Formula	Space group	Case	Functional	Remark	Result
zinc nickel palladium oxide (ZnNiPdO4)	Imma, no. 74	-	r2SCAN+U	-	hull distance 0.0 meV per atom; mass density 6.48 g cm⁻³
elpasolite Cs2NaScF6	Fm-3m	-	hybrid DFT (HSE06)	-	theoretical Eg 9.4 eV
IrSbS	Pbca	Cl on S's site	r2SCAN with HSE06 band edges	further charges may be stable	number of unpaired electrons per defect of charge +1 0.00; number of unpaired electrons per defect of charge 0 1
yttrium tin boride (Y3SnB)	Pm-3m, no. 221	-	DFT (r2SCAN)	metallic, and in good metals electrons carry most of the heat	K/μ 1.23; longitudinal acoustic velocity 5.26 km s⁻¹; shear sound velocity 3.29 km s⁻¹; average elastic wave velocity vm 3.62 km s⁻¹; characteristic Debye temperature Θ 367 K; minimum phonon thermal conductivity 0.76 W/(m·K)
intermetallic LaRhIr2	R-3m, no. 166	-	DFT (r2SCAN)	-	R at λ = 450 nm 60 %; R at λ = 550 nm 65 %; R at λ = 633 nm 66 %; R at λ = 650 nm 65 %
intermetallic Ga3Sn5	Cmmm, no. 65	-	DFT (r2SCAN)	-	ratio of absorption cross-section to particle volume for a small sphere suspended in water at wavelengths of 400 to 700 nm 4.0 μm²/μm³; ratio of absorption cross-section to particle volume for a small sphere suspended in water at wavelengths of 700 to 1350 nm 1.4 μm²/μm³
green phase BaTm2CuO5	-	-	DFT (r2SCAN)	in its own antiferromagnetic order; 4f moments left out	magnetic moment 0.0 μB per atom
barium gadolinium cobalt oxide (Ba5Gd8Co4O21)	I4/m, no. 87	-	r2SCAN+U	-	pressure coefficient of the band gap dE_g/dP -25.3 meV/GPa; theoretical hydrostatic deformation potential of the gap (dE_g/dlnV) 3.20 eV; theoretical derivative of the smallest direct gap with respect to ln V 3.20 eV; log-log slope of magnetic moment versus volume 0.02; bulk modulus (K) 127 GPa
intermetallic La2Au4InSn3	P-4m2, no. 115	-	DFT (r2SCAN)	-	In 5s electron count per atom (filled states) 1.3; indium 5s band centre (filled states only, Fermi level at zero) -5.81 eV; In 5p electron count per atom (filled states) 2.2; indium 5p band centre (filled states only, Fermi level at zero) -3.37 eV; Sn 5s electron count per atom (filled states) 1.5; tin 5s band centre (filled states only, Fermi level at zero) -7.83 eV
cadmium mercury zinc sulfide (CdHgZnS3)	Imm2, no. 44	-	DFT (r2SCAN)	-	electron band mass 0.12 m0
scandium titanium ruthenium silicide (Sc2TiRu5Si2)	P4/mbm, no. 127	-	DFT (r2SCAN)	-	bulk resistivity times mean free path along the axis where the product is largest 19.2 ×10⁻¹⁶ Ω m²
wollastonite-type calcium metagermanate	-	at 300 K	DFT (r2SCAN)	-	50% thermal conductivity accumulation frequency at 100 nm grain size 56 cm-1; 90% thermal conductivity accumulation frequency at 100 nm grain size 202 cm-1
Rb2GeW3O12	C2	-	DFT (r2SCAN)	-	Bader partial charge averaged over Rb sites 0.92 e; Bader partial charge averaged over Ge sites 2.63 e; Bader partial charge averaged over W sites 3.14 e; Bader partial charge averaged over O sites -1.16 e
Rb3Nb(O2)4 (rubidium tetraperoxoniobate)	I-42m, no. 121	-	DFT (r2SCAN)	-	effective mass of conduction electrons within the a–b plane 2.6 m0; electron m* (∥ c) 4.7 m0
thallium silver rhodium bromide (TlAg2RhBr6)	R-3, no. 148	-	r2SCAN+rVV10 shifted to the HSE06 gap	-	theoretical energy difference ΔE (absorption onset minus band gap) 0.33 eV; direct absorption onset at α = 10 μm⁻¹ 2.80 eV; α_dir(589 nm) 0.00 per μm; maximum theoretical PV efficiency for a 0.5-micrometer-thick absorber (direct absorption only) 10.3 %
C11H10BF2IN2	P-1, no. 2	-	hybrid DFT (HSE06)	-	theoretical smallest direct band-gap energy Eg,dir 2.38 eV; bandgap calculated with spin–orbit coupling (SOC) 2.34 eV; theoretical lowest direct energy gap with spin–orbit effects 2.37 eV
amorphous Ge30Te70	-	-	r2SCAN+rVV10	a learned potential made the glass	ρ 5.412 g cm⁻³; elastic modulus 21.908 GPa; average CN 2.690; average bond distance 2.694 Å; formation energy per atom (E_form) 0.063 eV/atom
nickel boride (NiB4)	R-3m, no. 166	-2% biaxial strain in the (0001) plane	SG4	-	density of states within about 0.2 eV of the Fermi energy 0.159 states/eV per atom; energy relative to the unstrained structure 7.485 meV per atom; ⟨σ∥⟩ (tension positive) -8.382 GPa
intermetallic Ca2Cu15Al2	R-3m, no. 166	-	DFT (r2SCAN)	-	N(EF) 0.38 per eV per atom
CaMg7O8	P3m1	-	DFT (PBEsol)	-	static dielectric constant κ 7
Hf2N2S	P-3m1, no. 164	nitrogen vacancy, in the growth that favours it most	r2SCAN with HSE06 band edges	further charges may be stable	formation energy in the +3 charge state with the Fermi level at the valence band maximum -1.69 eV; formation energy in the +2 charge state with the Fermi level at the valence band maximum -1.34 eV; formation energy in the +1 charge state with the Fermi level at the valence band maximum -0.77 eV; formation energy in the 0 charge state with the Fermi level at the valence band maximum 0.98 eV
strontium actinium uranium oxide (Sr2AcUO6)	P21/c, no. 14	-	r2SCAN+U	-	theoretical smallest direct band-gap energy Eg,dir 2.71 eV; bandgap calculated with spin–orbit coupling (SOC) 2.46 eV
magnesium manganese chloride (MgMnCl4)	R-3m, no. 166	-	r2SCAN+U+rVV10 shifted to the HSE06 gap	-	long-wavelength refractive index 1.76; ion-clamped dielectric constant 3.10; n(589 nm) 1.79; birefringence Δn at long wavelengths 0.034; optical anisotropy Δn (589 nm) 0.037; Abbe number Vd 46
strontium bismuth indium oxide (Sr2BiIn3O8)	R3m, no. 160	-	DFT (r2SCAN)	-	rms vibrational amplitude of strontium along a single axis at T = 0 K 0.040 Å; rms vibrational amplitude of bismuth along a single axis at T = 0 K 0.032 Å; rms vibrational amplitude of indium along a single axis at T = 0 K 0.035 Å; rms vibrational amplitude of oxygen along a single axis at T = 0 K 0.058 Å